Calculated properties

With r²SCAN+rVV10, we obtain for C12H9CdCl2N3 (P-1) an electrons per atom (filled shells, H 1s) of 0.7, a band centre from the valence band top (filled shells, H 1s) of -6.11 eV, an electrons per atom (filled shells, Cl 3p) of 5.7 and a band centre from the valence band top (filled shells, Cl 3p) of -1.63 eV. Experimentally, unstrained Ta2Si (I4/mcm) has a band gap of 0 eV (metallic, no gap). Calculations on tetragonal ditantalum silicide (I4/mcm) (uniaxial strain ∥ [100]: +1.2%) with HISS yield a computed band gap of 0.00 eV. Calculations on tetragonal Sc₃Ru₂Pd (P4/mmm) with DFT (r2SCAN) yield a volume of 16.7 Å³ per atom. Calculations on monoclinic K₃DyY₂O₆ (C2/m) with DFT (r2SCAN) yield an electron density of states mass of 1.5 m_e, an effective density of conduction states at 300 K of 4.8e+19 per cm³, a distance to the next conduction band of 0.69 eV, a hole mass of 2.3 m_e, a hole density of states mass of 4.8 m_e and an effective density of valence states at 300 K of 2.6e+20 per cm³. Calculations on stillwellite-type barium borophosphate with DFT (r2SCAN) (remark: without LO-TO splitting) yield a highest zone-center phonon of 1193 cm⁻¹. With DFT (r2SCAN), we obtain for tetragonal VPt₁₂Ga₃ (P4/mmm) a nearest neighbours (Pt–Ga) of 2.72 Å, a nearest neighbours (Pt–Pt) of 2.73 Å and a nearest neighbours (V–Pt) of 2.73 Å. With r²SCAN+U, we obtain for tetragonal Li₂CeMoO₄ (I4̄m2) an electron mass (in the ab plane) of 0.47 m_e. With DFT (r2SCAN), we obtain for monoclinic La₃Pt₂Si₄ (C2/m) a volume of 22.3 Å³ per atom. Calculations on a Li_Mg center in forsterite (magnesium orthosilicate) (4a site (0, 0, 0), most favorable growth conditions for the defect) with r²SCAN with HSE06 band edges (remark: further charges may be stable) yield a formation energy with Fermi level in mid gap of -0.06 eV. With r²SCAN+rVV10, we obtain for PuBr3 (C2/m) a magnetic moment of 1.25 μB per atom. With r²SCAN+D3(BJ), we obtain for a Te_Br center in monoclinic CuH₆N₂Br (C2/c) (with 25% tellurium) a lattice constant a of 6.269 Å, a lattice constant b of 13.10 Å, a lattice constant c of 5.971 Å, a mean distance from the doped site to its 6 nearest neighbours of 2.671 Å and a change in volume per atom of -0.281 %. With DFT-LDA, we obtain for tetragonal CaMg₅N₂Bi₂ (I4/mmm) a bulk modulus of 80 GPa. Calculations on orthorhombic MgPdZn (Cmcm) with DFT (r2SCAN) yield a states at the Fermi level of 0.24 per eV per atom. With DFT (r2SCAN), we obtain for Ag4Zn8Al (Pmm2) a states at the Fermi level of 0.23 per eV per atom. With r²SCAN + SOC, we obtain for monoclinic Cu₄GeS₄ (P2₁/c) a valence spin splitting of 0.00 meV, a valence spin splitting coefficient α of 0.00 eV Å, a conduction spin splitting of 0.00 meV and a conduction spin splitting coefficient α of 0.00 eV Å. Calculations on monoclinic Ti₅Te₈ (C2/m) with DFT (r2SCAN) yield a density of 6.12 g/cm³, an energy above competing phases of -9 meV/atom, a cohesive energy of 4.05 eV/atom and a states at Fermi level of 0.36 per eV per atom. With rVV10, we obtain for tetragonal HfPtNiSi₂ (I4̄m2) a density of states within about 0.2 eV of the Fermi level of 0.639 states/eV per atom. With the study of a defect (r²SCAN+rVV10, along one configuration coordinate), we obtain for a Co_Al center in monoclinic CaAl₂Br₈ (C2/m) a width of the defect's emission band at half its height, at 300 K of 0.39 eV and a defect's Huang-Rhys factor of 18.9. Calculations on tetragonal Ba₂CuGa₇ (P4mm) with DFT (r2SCAN) yield a field gradient Vzz (Cu) of -1.30 ×10²¹ V/m², a field gradient's asymmetry (Cu) of 0.00, a quadrupole coupling size (Cu) of 6.89 MHz and a highest NQR line (Cu) of 3.45 MHz. Calculations on the (011̄3) facet of trigonal Yb₄Mg₂Sb₂S₃ (P3̄m1) with r²SCAN+rVV10 yield a surface energy of 0.57 J/m². Calculations on monoclinic CaScAlSiO₆ (C2) with DFT (r2SCAN) yield an electron Frohlich coupling of 6.90, a hole Frohlich coupling of 9.98 and a mean longitudinal polar phonon of 76 meV. Experimentally, Lu2V2O7 (Fd-3m) has a saturation moment per atom of 0.169 μB (pyrochlore, 4.2 K). Calculations on pyrochlore Lu₂V₂O₇ with PBEsol+U yield a magnetic moment of 0.18 μB per atom. With r²SCAN+U, we obtain for trigonal KLiNpBr₆ (P3̄1c) an electrons per atom (filled shells, K 3p) of 6.0, a band centre from the valence band top (filled shells, K 3p) of -11.90 eV, an electrons per atom (filled shells, Np 6d) of 2.2, an electrons per atom (filled shells, Np 5f) of 3.8, a band centre from the valence band top (filled shells, Np 5f) of -0.89 eV and an electrons per atom (filled shells, Br 4p) of 5.4. Calculations on CaPt2ZnAl (I-4m2) with DFT (r2SCAN) yield a states at the Fermi level of 0.35 per eV per atom. Calculations on H as an interstitial at the interface of NiSi(212) on Si(001) (0.56×10¹⁴ per cm²) with DFT (r2SCAN) (remark: a nearly equal site gives another shift; an idealized interface; this method failed its lab check) yield a shift of the electron barrier (doped less clean) of 0.01 eV. With DFT (r2SCAN), we obtain for monoclinic AgPdF₆ (Cc) (remark: without LO-TO splitting) a highest zone-center phonon of 620 cm⁻¹. Calculations on monoclinic K₂CaPu₃O₁₂ (C2/m) with r²SCAN shifted to the HSE06 gap yield a refractive index at long wavelengths of 2.12, an electronic permittivity of 4.48, a refractive index at 589 nm of 2.25, a birefringence at long wavelengths of 0.114, a birefringence at 589 nm of 0.216 and an onset of direct absorption at 1 per μm of 2.64 eV. Calculations on the (010) facet of monoclinic Tl₅F₃Br₂ (C2/m) (slab thickness = 6.4 Å) with PET-MAD-S 1.6 (machine-learned potential) yield a surface energy of 0.15 J/m². Calculations on a film of cubic NaH(100) on cubic BaSnO₃(100) with r²SCAN+rVV10 with HSE06 band edges yield a valence offset (film less substrate) of 1.88 eV and a conduction offset (film less substrate) of 4.19 eV. With r²SCAN and r²SCAN+rVV10, we obtain for LaO(NO3) (Pcca) an electronic permittivity of 3.47, an ionic permittivity of 7.15, a refractive index of 1.86, a birefringence of 0.037, a reflectance below the gap of 0.091 and an electronic polarisability of 8.23 Å³ per formula unit. With r²SCAN+rVV10 with HSE06 band edges, we obtain for R-3 MgTiO3(0001) on F-43m InP(111)B, fit 2 a valence offset (film less substrate) of -2.88 eV and a conduction offset (film less substrate) of 1.00 eV. Calculations on tetragonal Sc₅CoCu₄ (P4/mmm) with DFT (r2SCAN) (remark: metallic, and in good metals electrons carry most of the heat) yield a bulk over shear modulus of 2.08, a longitudinal sound speed of 5.43 km/s, a transverse sound speed of 2.94 km/s, a mean sound speed of 3.28 km/s, a Debye temperature of 382 K and a minimum lattice thermal conductivity of 0.96 W/(m K).